* tetragonal Sc3HfIr12 in P4/mmm: DFT-r2SCAN hull distance 9 meV/atom, cohesive energy (E_coh) 7.20 eV per atom, electronic DOS g(EF) 1.05 per eV per atom, unrenormalised electronic heat capacity coefficient 39.5 mJ/(mol K²), volumetric mass density 17.99 g/cm³, SOC-corrected formation energy -0.696 eV per atom
* monoclinic RbVTe2 in C2/c: r²SCAN+rVV10 hull distance 59 meV/atom, cohesive energy (E_coh) 3.47 eV per atom, electronic DOS g(EF) 0.15 per eV per atom, unrenormalised electronic heat capacity coefficient 1.40 mJ/(mol K²), volumetric mass density 4.47 g/cm³, SOC-corrected formation energy -0.768 eV per atom
* monoclinic La6Sb2As3Se in C2/m: r²SCAN+rVV10 hull distance 18 meV/atom, cohesive energy (E_coh) 5.39 eV per atom, electronic DOS g(EF) 0.22 per eV per atom, unrenormalised electronic heat capacity coefficient 6.1 mJ/(mol K²), volumetric mass density 6.17 g/cm³, SOC-corrected formation energy -1.821 eV per atom
* trigonal BaSrNi3 in P3m1: r²SCAN+rVV10 hull distance 5 meV/atom, cohesive energy (E_coh) 3.79 eV per atom, electronic DOS g(EF) 0.66 per eV per atom, unrenormalised electronic heat capacity coefficient 7.75 mJ/(mol K²), volumetric mass density 5.15 g/cm³
* orthorhombic Rh2PtSn2 in Cmc2_1: DFT-r2SCAN hull distance 70 meV/atom, cohesive energy (E_coh) 5.01 eV per atom, electronic DOS g(EF) 0.42 per eV per atom, unrenormalised electronic heat capacity coefficient 4.95 mJ/(mol K²), volumetric mass density 12.45 g/cm³, SOC-corrected formation energy -0.379 eV per atom
* cubic Ta6GaSb in Pm-3: DFT-r2SCAN hull distance 76 meV/atom, cohesive energy (E_coh) 6.78 eV per atom, electronic DOS g(EF) 1.27 per eV per atom, unrenormalised electronic heat capacity coefficient 24.00 mJ/(mol K²), volumetric mass density 14.89 g/cm³, SOC-corrected formation energy -0.141 eV per atom
* Y3Ni3Zn8 in Immm: DFT-r2SCAN hull distance 44 meV/atom, cohesive energy (E_coh) 3.09 eV per atom, electronic DOS g(EF) 0.48 per eV per atom, unrenormalised electronic heat capacity coefficient 15.7 mJ/(mol K²), volumetric mass density 6.94 g/cm³
* orthorhombic Mo2Rh5Ir in Amm2: DFT-r2SCAN hull distance 0.0 meV/atom, cohesive energy (E_coh) 5.98 eV per atom, electronic DOS g(EF) 0.78 per eV per atom, unrenormalised electronic heat capacity coefficient 14.72 mJ/(mol K²), volumetric mass density 13.26 g/cm³, SOC-corrected formation energy -0.283 eV per atom
* YPd9Ga2 in P4/mmm: DFT-r2SCAN hull distance 41 meV/atom, cohesive energy (E_coh) 4.48 eV per atom, electronic DOS g(EF) 0.66 per eV per atom, unrenormalised electronic heat capacity coefficient 18.6 mJ/(mol K²), volumetric mass density 10.58 g/cm³
* orthorhombic Mg6IrPt5 in Cmmm: DFT-r2SCAN hull distance 14 meV/atom, cohesive energy (E_coh) 4.63 eV per atom, electronic DOS g(EF) 0.25 per eV per atom, unrenormalised electronic heat capacity coefficient 7.0 mJ/(mol K²), volumetric mass density 11.87 g/cm³, SOC-corrected formation energy -0.775 eV per atom
* Au6ZnGa2 in C2/m: DFT-r2SCAN hull distance 58 meV/atom, cohesive energy (E_coh) 3.19 eV per atom, electronic DOS g(EF) 0.27 per eV per atom, unrenormalised electronic heat capacity coefficient 5.85 mJ/(mol K²), volumetric mass density 14.42 g/cm³, SOC-corrected formation energy -0.114 eV per atom
* CrCoAs2 in P-3m1: DFT-r2SCAN hull distance 14 meV/atom, cohesive energy (E_coh) 3.78 eV per atom, electronic DOS g(EF) 0.39 per eV per atom, unrenormalised electronic heat capacity coefficient 3.68 mJ/(mol K²), volumetric mass density 7.18 g/cm³